{"formula": "Sb2S3", "sg": "P21/c", "case": "p-type transport", "xc": "HSE06 + spin-orbit coupling", "thermoelectric power (TEP) at 600 K with doping of 1e+18 per cubic centimetre [μV/K]": 691, "thermoelectric power (TEP) at 600 K with doping of 1e+19 per cubic centimetre [μV/K]": 493, "thermoelectric power (TEP) at 600 K with doping of 1e+20 per cubic centimetre [μV/K]": 298, "thermoelectric power (TEP) at 600 K with doping of 1e+21 per cubic centimetre [μV/K]": 122}